monoclinic C16H20N2 (space group P21/c) / r2SCAN+rVV10 / bulk elastic modulus: 12 GPa
Rb2NbCl6 (space group Fm-3m), on the lattice of Rb2NbBr6 / PET-MAD-S 1.6 (machine-learned potential) / bulk elastic modulus: 4 GPa
MgCu8In3 (space group R3m) / r²SCAN / bulk elastic modulus: 117 GPa
tetragonal ZnNi2W (space group P4/mmm) / r²SCAN / bulk elastic modulus: 215 GPa
InZr3N2 (space group P63/mmc) / r²SCAN / bulk elastic modulus: 169 GPa
tetragonal ordered SrGa3.5Al0.5 (space group P-4m2) / r²SCAN / bulk elastic modulus: 59 GPa
orthorhombic Ag3Tb2RbTe5 (space group Cmcm) / r2SCAN+rVV10 / bulk elastic modulus: 37 GPa
Sr2MnO3 (space group Immm) / rigid-ion Morse (force field) (remark: doubtful: it relaxed to a cell whose proportions differ from the given one's by over 8%) / bulk elastic modulus: 76 GPa
cubic HgLi3 (space group Fm-3m) / r²SCAN / bulk elastic modulus: 27 GPa
tetragonal ordered CoIn0.2Al0.8 (space group P4/mmm) / r²SCAN / bulk elastic modulus: 159 GPa
tetragonal NiYSi (space group I41md) / SevenNet-0 (machine-learned potential) / bulk elastic modulus: 100 GPa
orthorhombic GaGe3Sb (space group Imma) / r2SCAN+rVV10 / bulk elastic modulus: 63 GPa